Simulation summary

Q: What does r²SCAN give for V6Mo5Pd [Immm]?
A: The energy above hull is 2 meV/atom, the cohesive energy is 5.17 eV/atom, the states at Fermi level is 0.52 per eV per atom, the unenhanced Sommerfeld coefficient is 14.6 mJ/(mol K²) and the density is 8.67 g/cm³.

Q: What does r²SCAN give for Ti3Mo [Fm-3m]?
A: The energy above hull is 57 meV/atom, the cohesive energy is 4.93 eV/atom, the states at Fermi level is 1.28 per eV per atom, the unenhanced Sommerfeld coefficient is 12.08 mJ/(mol K²) and the density is 6.01 g/cm³.
As measured, Ti0.75Mo0.25 (alloy, Im-3m) has a Sommerfeld coefficient of 7 mJ/(mol K²) (quenched, nominal composition, low-temperature specific heat).

Q: What does r²SCAN+rVV10 give for In3TeSe3 [R-3]?
A: The energy above hull is 109 meV/atom, the cohesive energy is 3.15 eV/atom, the states at Fermi level is 0.20 per eV per atom, the unenhanced Sommerfeld coefficient is 3.29 mJ/(mol K²), the density is 5.69 g/cm³ and the formation energy with spin-orbit coupling is -0.498 eV/atom.

Q: What does r²SCAN give for Mg2NiCr3S8 [R-3m]?
A: The energy above hull is 51 meV/atom, the cohesive energy is 4.10 eV/atom, the states at Fermi level is 0.15 per eV per atom, the unenhanced Sommerfeld coefficient is 5.0 mJ/(mol K²) and the density is 3.34 g/cm³.

Q: What does r²SCAN give for Ba2GaAl4Ge3 [P-4m2]?
A: The energy above hull is 104 meV/atom, the cohesive energy is 3.67 eV/atom, the states at Fermi level is 0.32 per eV per atom, the unenhanced Sommerfeld coefficient is 7.5 mJ/(mol K²) and the density is 4.84 g/cm³.

Task: estimate the r²SCAN result for Y2Fe5C4 [Fmmm].
Answer: energy above hull 200 meV/atom, cohesive energy 5.66 eV/atom, states at Fermi level 0.49 per eV per atom, unenhanced Sommerfeld coefficient 12.6 mJ/(mol K²) and density 6.93 g/cm³

Task: estimate the r²SCAN result for Y3NiAl [Pnma].
Answer: energy above hull 69 meV/atom, cohesive energy 4.42 eV/atom, states at Fermi level 0.82 per eV per atom, unenhanced Sommerfeld coefficient 9.60 mJ/(mol K²) and density 4.77 g/cm³

Q: What does r²SCAN+rVV10 give for Hg2B2F7 [P-1]?
A: The energy above hull is 14 meV/atom, the cohesive energy is 4.32 eV/atom, the states at Fermi level is 0.04 per eV per atom, the unenhanced Sommerfeld coefficient is 0.9 mJ/(mol K²), the density is 5.72 g/cm³ and the formation energy with spin-orbit coupling is -2.468 eV/atom.

Q: What does r²SCAN give for V2MnPd9 [P4/mmm]?
A: The energy above hull is 6 meV/atom, the cohesive energy is 4.43 eV/atom, the states at Fermi level is 0.71 per eV per atom, the unenhanced Sommerfeld coefficient is 20.0 mJ/(mol K²) and the density is 10.51 g/cm³.

Task: estimate the r²SCAN result for Ta3VMn4 [P4/mmm].
Answer: energy above hull 53 meV/atom, cohesive energy 5.28 eV/atom, states at Fermi level 0.39 per eV per atom, unenhanced Sommerfeld coefficient 7.36 mJ/(mol K²), density 11.98 g/cm³ and formation energy with spin-orbit coupling -0.111 eV/atom

Q: What does r²SCAN give for BaPt2In [P6_3/mmc]?
A: The energy above hull is 37 meV/atom, the cohesive energy is 4.73 eV/atom, the states at Fermi level is 0.37 per eV per atom, the unenhanced Sommerfeld coefficient is 3.48 mJ/(mol K²), the density is 10.24 g/cm³ and the formation energy with spin-orbit coupling is -0.740 eV/atom.

Task: estimate the r²SCAN result for Y12Cu6Ga [Im-3].
Answer: energy above hull 23 meV/atom, cohesive energy 4.20 eV/atom, states at Fermi level 0.44 per eV per atom, unenhanced Sommerfeld coefficient 19.8 mJ/(mol K²) and density 5.31 g/cm³

Task: estimate the r²SCAN result for Ti2Pd9Ag [P4/mmm].
Answer: energy above hull 3 meV/atom, cohesive energy 4.57 eV/atom, states at Fermi level 0.53 per eV per atom, unenhanced Sommerfeld coefficient 14.9 mJ/(mol K²) and density 10.7 g/cm³

Task: estimate the r²SCAN result for YSc2Zr2 [P4/mbm].
Answer: energy above hull 106 meV/atom, cohesive energy 4.61 eV/atom, states at Fermi level 0.88 per eV per atom, unenhanced Sommerfeld coefficient 10.35 mJ/(mol K²) and density 4.65 g/cm³

Task: estimate the r²SCAN result for Ca3PdGe3 [Cmcm].
Answer: energy above hull 40 meV/atom, cohesive energy 3.89 eV/atom, states at Fermi level 0.34 per eV per atom, unenhanced Sommerfeld coefficient 5.60 mJ/(mol K²) and density 4.70 g/cm³

Q: What does r²SCAN give for SrAg2Ga [Pnma]?
A: The energy above hull is 49 meV/atom, the cohesive energy is 2.90 eV/atom, the states at Fermi level is 0.32 per eV per atom, the unenhanced Sommerfeld coefficient is 3.04 mJ/(mol K²) and the density is 6.85 g/cm³.